Pm-3n W(100) on Fm-3m LaMg3(100) was studied in r²SCAN+rVV10, where its ideal work of separation (W_sep) equals 3.40 J m⁻², its minimum interfacial distance equals 2.87 Å and its contact potential difference equals 1.65 eV.
Within r²SCAN+rVV10, a hexagonal Y5Ge3(10-10)/rhombohedral AlF3(11-20) stack (remark: this method failed a lab check: work of separation) is found to have an ideal work of separation (W_sep) of 1.44 J m⁻².